Task: estimate the r2SCAN+D3(BJ)-ATM result for RbKZnSn (P2₁/m, No. 11) (+2.4% isotropic strain within the (001) plane).
Answer: strain energy per atom 1.858 meV per atom and ⟨σ_∥⟩ (tension positive) 0.333 GPa

Task: estimate the r2SCAN result for Mn₂Co₃Ge (P-3m1, No. 164).
Answer: ΔH_f -0.23 eV/atom